Q: What does PBEsol+DMFT give for 1T-titanium ditelluride (TiTe2)?
A: The electronic heat capacity coefficient γ is 3.726 mJ/(mol K²).

Task: estimate the PBEsol+DMFT result for YRh2Ga2 [Fmmm].
Answer: electronic heat capacity coefficient γ 5.785 mJ/(mol K²)

Q: What does r²SCAN+U give for Fe2PdO5 [C2/c]?
A: The vibrational entropy (50 K) is 4.8 J/(mol K), the vibrational entropy (100 K) is 26.4 J/(mol K), the vibrational entropy (200 K) is 82.4 J/(mol K), the vibrational entropy (298 K) is 135.2 J/(mol K), the vibrational entropy (600 K) is 253.6 J/(mol K) and the vibrational entropy (1000 K) is 350.4 J/(mol K).

Task: estimate the PBEsol+DMFT result for Ti2FeCo2 [Immm] (+1% uniaxial strain along [001]).
Answer: electronic heat capacity coefficient γ 37.825 mJ/(mol K²)

Task: estimate the r²SCAN+U result for LiMnPO4 [Cmcm].
Answer: vibrational entropy (50 K) 4.9 J/(mol K), vibrational entropy (100 K) 24.5 J/(mol K), vibrational entropy (200 K) 72.1 J/(mol K), vibrational entropy (298 K) 114.8 J/(mol K), vibrational entropy (600 K) 211.4 J/(mol K) and vibrational entropy (1000 K) 293.3 J/(mol K)

Q: What does r²SCAN give for VSn2 [Fddd]?
A: The isochoric heat capacity (50 K) is 29.1 J/(mol K), the isochoric heat capacity (100 K) is 53.4 J/(mol K), the isochoric heat capacity (200 K) is 67.8 J/(mol K), the isochoric heat capacity (298 K) is 71.4 J/(mol K), the isochoric heat capacity (600 K) is 74.1 J/(mol K) and the isochoric heat capacity (1000 K) is 74.4 J/(mol K).

Task: estimate the PBEsol+DMFT result for Zr3NiO [Cmcm] (+2.25% biaxial strain in the (010) plane).
Answer: electronic heat capacity coefficient γ 9.265 mJ/(mol K²)

Q: What does r²SCAN give for La8Cu2In [C2/m]?
A: The energy above hull is 22 meV/atom, the cohesive energy is 3.97 eV/atom, the states at Fermi level is 0.80 per eV per atom, the unenhanced Sommerfeld coefficient is 20.8 mJ/(mol K²) and the density is 6.60 g/cm³.

Q: What does PBEsol+DMFT give for MgCo2AsP [Cm]?
A: The electronic heat capacity coefficient γ is 8.230 mJ/(mol K²).

Q: What does r²SCAN+rVV10 give for AuGaTe2 [Ibam]?
A: The energy above hull is 3 meV/atom, the cohesive energy is 3.22 eV/atom, the states at Fermi level is 0.006 per eV per atom, the unenhanced Sommerfeld coefficient is 0.056 mJ/(mol K²), the density is 7.56 g/cm³ and the formation energy with spin-orbit coupling is -0.235 eV/atom.

Task: estimate the r²SCAN result for La2Ni3IrSi4 [P-4m2].
Answer: energy above hull 0.0 meV/atom, cohesive energy 5.63 eV/atom, states at Fermi level 0.47 per eV per atom, unenhanced Sommerfeld coefficient 11.1 mJ/(mol K²), density 7.67 g/cm³ and formation energy with spin-orbit coupling -0.865 eV/atom

Q: What does r²SCAN+rVV10 give for non-crystalline Si–Ti–O (29.7 at.% Si, 3.7 at.% Ti and 66.7 at.% O) (remark: a learned potential made the glass)?
A: The vibrational entropy at 300 K is 1.74 k_B per atom and the zero-point energy is 102 meV/atom.

Q: What does r²SCAN give for β-hafnium oxide phosphate (Hf2O(PO4)2)?
A: The isochoric heat capacity (50 K) is 31 J/(mol K), the isochoric heat capacity (100 K) is 92 J/(mol K), the isochoric heat capacity (200 K) is 170 J/(mol K), the isochoric heat capacity (298 K) is 216 J/(mol K), the isochoric heat capacity (600 K) is 281 J/(mol K) and the isochoric heat capacity (1000 K) is 307 J/(mol K).

Task: estimate the r²SCAN result for CaLaPd2P2 [P63/mmc].
Answer: energy above hull 0.0 meV/atom, cohesive energy 4.80 eV/atom, states at Fermi level 0.23 per eV per atom, unenhanced Sommerfeld coefficient 3.30 mJ/(mol K²) and density 6.15 g/cm³

Task: estimate the r²SCAN result for Sr4Cu3Ag [Pmm2].
Answer: energy above hull 42 meV/atom, cohesive energy 2.80 eV/atom, states at Fermi level 0.58 per eV per atom, unenhanced Sommerfeld coefficient 11.04 mJ/(mol K²) and density 4.63 g/cm³

Q: What does r²SCAN give for Y2Au3InAl4 [P-4m2]?
A: The energy above hull is 21 meV/atom, the cohesive energy is 4.23 eV/atom, the states at Fermi level is 0.31 per eV per atom, the unenhanced Sommerfeld coefficient is 7.4 mJ/(mol K²), the density is 8.23 g/cm³ and the formation energy with spin-orbit coupling is -0.734 eV/atom.

Q: What does PBEsol+DMFT give for VPd2Pt [P4/mmm]?
A: The electronic heat capacity coefficient γ is 50.80 mJ/(mol K²).

Q: What does r²SCAN+rVV10, harmonic, at constant volume give for ZnInAsSe [R3m]?
A: The harmonic heat capacity at 298 K by r2SCAN is 94.8 J/(mol K).

Task: estimate the r²SCAN result for MgZr2Rh [P4mm].
Answer: energy above hull 26 meV/atom, cohesive energy 5.05 eV/atom, states at Fermi level 0.40 per eV per atom, unenhanced Sommerfeld coefficient 3.76 mJ/(mol K²) and density 6.54 g/cm³

Q: What does r²SCAN give for YAgZnAl [F-43m]?
A: The energy above hull is 83 meV/atom, the cohesive energy is 3.36 eV/atom, the states at Fermi level is 0.26 per eV per atom, the unenhanced Sommerfeld coefficient is 2.44 mJ/(mol K²) and the density is 6.37 g/cm³.

Q: What does r²SCAN give for Sc4SbN3 [P63/mmc]?
A: The energy above hull is 121 meV/atom, the cohesive energy is 5.92 eV/atom, the states at Fermi level is 0.34 per eV per atom, the unenhanced Sommerfeld coefficient is 6.40 mJ/(mol K²), the density is 5.09 g/cm³ and the formation energy with spin-orbit coupling is -1.794 eV/atom.

Task: estimate the r²SCAN result for Th3P4-type La3S4.
Answer: energy above hull 25 meV/atom, cohesive energy 5.84 eV/atom, states at Fermi level 0.94 per eV per atom, unenhanced Sommerfeld coefficient 15.47 mJ/(mol K²) and density 5.39 g/cm³
Measurements on it find a cohesive energy of 971.2 kcal/mol and a density of 5.34 g/cm³ (pycnometry).

Q: What does r²SCAN+rVV10 give for La4As2P [Cmcm]?
A: The energy above hull is 89 meV/atom, the cohesive energy is 5.28 eV/atom, the states at Fermi level is 0.51 per eV per atom, the unenhanced Sommerfeld coefficient is 8.47 mJ/(mol K²) and the density is 5.84 g/cm³.

Task: estimate the r²SCAN+rVV10 result for Sc3In2Te6 [C2/m].
Answer: energy above hull 42 meV/atom, cohesive energy 4.06 eV/atom, states at Fermi level 0.29 per eV per atom, unenhanced Sommerfeld coefficient 7.7 mJ/(mol K²), density 5.54 g/cm³ and formation energy with spin-orbit coupling -1.054 eV/atom

Task: estimate the r²SCAN result for caesium niobate (CsNbO3) [P21/c].
Answer: vibrational entropy (50 K) 21.5 J/(mol K), vibrational entropy (100 K) 50.0 J/(mol K), vibrational entropy (200 K) 98.0 J/(mol K), vibrational entropy (298 K) 134.5 J/(mol K), vibrational entropy (600 K) 211.0 J/(mol K) and vibrational entropy (1000 K) 272.0 J/(mol K)

Q: What does r²SCAN give for ScRuCuGa [F-43m]?
A: The energy above hull is 109 meV/atom, the cohesive energy is 4.65 eV/atom, the states at Fermi level is 0.53 per eV per atom, the unenhanced Sommerfeld coefficient is 5.04 mJ/(mol K²) and the density is 7.89 g/cm³.

Q: What does r²SCAN give for CuZn [C2/m]?
A: The energy above hull is 18 meV/atom, the cohesive energy is 2.78 eV/atom, the states at Fermi level is 0.25 per eV per atom, the unenhanced Sommerfeld coefficient is 1.16 mJ/(mol K²) and the density is 8.58 g/cm³.
In the lab, CuZn (zhanghengite, Pm-3m) shows a density of 8.32 g/cm³ (calculated from X-ray cell).

Task: estimate the PBEsol+DMFT result for RuPb2 [I4/mcm].
Answer: electronic heat capacity coefficient γ 6.984 mJ/(mol K²)

Q: What does r²SCAN, quasi-harmonic to first order, at constant pressure, with the electrons' part, if any give for chromium dinitride (CrN2) [P63/mmc]?
A: The heat capacity at constant pressure at 300 K by r2SCAN is 40.5 J/(mol K).

Task: estimate the r²SCAN result for vanadium antimonate (VSbO4) [P21/c].
Answer: vibrational entropy (50 K) 3.0 J/(mol K), vibrational entropy (100 K) 16.2 J/(mol K), vibrational entropy (200 K) 55.2 J/(mol K), vibrational entropy (298 K) 93.0 J/(mol K), vibrational entropy (600 K) 180.6 J/(mol K) and vibrational entropy (1000 K) 252.6 J/(mol K)

Q: What does r²SCAN give for Ti2FeAl3 [P63/mmc]?
A: The energy above hull is 45 meV/atom, the cohesive energy is 4.51 eV/atom, the states at Fermi level is 0.70 per eV per atom, the unenhanced Sommerfeld coefficient is 9.96 mJ/(mol K²) and the density is 4.28 g/cm³.

Task: estimate the r²SCAN result for Ti4W2Ge3C3 [C2/c].
Answer: energy above hull 35 meV/atom, cohesive energy 6.37 eV/atom, states at Fermi level 0.48 per eV per atom, unenhanced Sommerfeld coefficient 13.7 mJ/(mol K²), density 8.52 g/cm³ and formation energy with spin-orbit coupling -0.603 eV/atom